crystal	symmetry	functional	result
ZnBeF4 (zinc fluoroberyllate)	#88	r2SCAN+rVV10	unit cell volume 221.8 Å³; number of atoms in the cell 24
Pt4Cu5Zn intermetallic	#83	r²SCAN	unit cell volume 132.4 Å³; number of atoms in the cell 10
MgNiRhAl intermetallic	#216	r²SCAN	unit cell volume (Z = 4) 211.0 Å³
PdAu4Ag3	I4/mmm	GGA-PBEsol	unit cell volume (Z = 2) 263.5 Å³
Ni6ZnGe (nickel zinc germanide)	#187	GGA-PBEsol	unit cell volume 87.48 Å³; number of formula units Z 1
V6WPd intermetallic	#139	AM05	unit cell volume 214.6 Å³; number of atoms in the cell 16
Bi2HgSe4 (bismuth mercury selenide)	#12	r2SCAN+rVV10	unit cell volume 438.2 Å³; number of atoms in the cell 14
ScAs3Se6	#6	r2SCAN+rVV10	unit cell volume (Z = 1) 248.0 Å³
MnHPO3·H2O	#9	r2SCAN+U+rVV10	unit cell volume 368.3 Å³; number of formula units Z 4
Cd3Hg3S4Se2	P3m1	GGA-PBE	unit cell volume 333.4 Å³; number of atoms in the cell 12
WOs intermetallic	#187	r²SCAN	unit cell volume (2 atoms) 29.90 Å³
W2Re2S4Te3Se	#6	PBE+D3(BJ)	unit cell volume 240.4 Å³; number of atoms in the cell 12
LiAgTe (lithium silver telluride)	#216	rSCAN	unit cell volume 287.7 Å³; number of formula units Z 4
SrHgO2	R-3m	HSE	unit cell volume (hexagonal axes) 244.8 Å³; number of formula units Z 3
TlCu3S2 (thallium copper sulfide)	#12	r2SCAN+rVV10	unit cell volume 420.7 Å³; number of formula units Z 4; volume per atom 17.53 Å³
LaIrGa intermetallic	#62	r²SCAN	unit cell volume 250.2 Å³; number of formula units Z 4